Simulation summary

Crystal; Symmetry; Theory; Result
LiInAs; P-3m1, no. 164; PET-OMat-S (machine-learned potential); volume 23.6 Å³/atom
Zr2Sn; Cmmm, no. 65; HSE; formation energy -0.50 eV/atom
Cu3Cd2Mn3Tc8O24; Pm-3; r2SCAN+U; "density 6.71 g/cm³; energy above competing phases 60 meV/atom"
BaCdSbF; P4/nmm, no. 129; r2SCAN+rVV10; "mean Bader basin volume (Ba) 25.8 Å³; mean Bader basin volume (Cd) 22.5 Å³; mean Bader basin volume (Sb) 38.7 Å³; mean Bader basin volume (F) 15.0 Å³"
Hf4PtSe6Te4; P3m1, no. 156; rev-vdW-DF2; density of states within about 0.4 eV of the Fermi level 0.240 states/eV per atom
ordered Mg0.4Cd0.2Zn0.4Te; C2, no. 5; r²SCAN; "density 4.84 g/cm³; energy above competing phases 11 meV/atom; cohesive energy 2.63 eV/atom"
lanthanum scandate/lanthanum lutetium oxide heterostructure, coherently strained to (001)-oriented LaInO3; -; a dielectric-dependent hybrid + spin-orbit coupling; "hole barrier from the first layer into the second -0.278 eV; calculated first layer's gap 6.049 eV; calculated second layer's gap 6.608 eV"
Cs3Rb3ZnCoO5; Cm, no. 8; r2SCAN+U shifted to the HSE06 gap; "refractive index at 589 nm (at 28° from c) 1.84; refractive index at 589 nm (along b) 1.89; refractive index at 589 nm (at 34° from a) 1.93"
FrAmTe4; P4/nbm, no. 125; r2SCAN+rVV10; states at Fermi level with spin-orbit coupling 0.88 per eV per atom
tetragonal lanthanum carbide; -; r²SCAN; "wavelength (dip in reflectance) 450 nm; reflectance (dip in reflectance) 7 %"
Mn3Ga; I4/mmm; r²SCAN; shear modulus 50 GPa
C12H18N4O2; C2/c, no. 15; r2SCAN+rVV10; formation energy -0.19 eV/atom